Compound	Symmetry	Theory	Remark	Result
hexagonal GaBaAsO	P6_3mc	r²SCAN	signs depend on the cell's orientation	ionic contribution to the electro-optic coefficient r33 1.26 pm/V; ionic contribution to the electro-optic coefficient r51 0.73 pm/V; ionic contribution to the electro-optic coefficient r13 -0.18 pm/V
tetragonal C6H4MoN6O8Zn2	I-42m	r2SCAN and r2SCAN+rVV10	signs depend on the cell's orientation	ionic contribution to the electro-optic coefficient r63 0.35 pm/V; ionic contribution to the electro-optic coefficient r41 0.03 pm/V
orthorhombic SnK2O2	P2_12_12_1	r²SCAN	signs depend on the cell's orientation	ionic contribution to the electro-optic coefficient r63 0.04 pm/V; ionic contribution to the electro-optic coefficient r52 -0.42 pm/V; ionic contribution to the electro-optic coefficient r41 -0.67 pm/V
orthorhombic Zn3CdO4	Pmn2_1	r²SCAN	signs depend on the cell's orientation	ionic contribution to the electro-optic coefficient r33 1.90 pm/V; ionic contribution to the electro-optic coefficient r23 -0.18 pm/V; ionic contribution to the electro-optic coefficient r13 -0.17 pm/V; ionic contribution to the electro-optic coefficient r42 -0.39 pm/V; ionic contribution to the electro-optic coefficient r51 -0.45 pm/V
orthorhombic Hg2AgBS4	Pmn2_1	r²SCAN	signs depend on the cell's orientation	ionic contribution to the electro-optic coefficient r23 -8.57 pm/V; ionic contribution to the electro-optic coefficient r51 -8.57 pm/V; ionic contribution to the electro-optic coefficient r33 3.75 pm/V; ionic contribution to the electro-optic coefficient r42 -1.59 pm/V; ionic contribution to the electro-optic coefficient r13 -0.06 pm/V
rhombohedral AlNb3As6O24	R3	r²SCAN	signs depend on the cell's orientation	ionic contribution to the electro-optic coefficient r33 1.26 pm/V; ionic contribution to the electro-optic coefficient r11 0.61 pm/V; ionic contribution to the electro-optic coefficient r22 -0.15 pm/V; ionic contribution to the electro-optic coefficient r41 -0.11 pm/V; ionic contribution to the electro-optic coefficient r13 0.07 pm/V; ionic contribution to the electro-optic coefficient r51 0.08 pm/V
trigonal AlInMgF6	P312	r²SCAN	signs depend on the cell's orientation	ionic contribution to the electro-optic coefficient r22 -0.41 pm/V; ionic contribution to the electro-optic coefficient r41 0.06 pm/V
trigonal Mo2Se3S	P3m1	r2SCAN and r2SCAN+rVV10	signs depend on the cell's orientation	ionic contribution to the electro-optic coefficient r33 0.24 pm/V; ionic contribution to the electro-optic coefficient r22 0.00 pm/V; ionic contribution to the electro-optic coefficient r51 0.02 pm/V; ionic contribution to the electro-optic coefficient r13 0.03 pm/V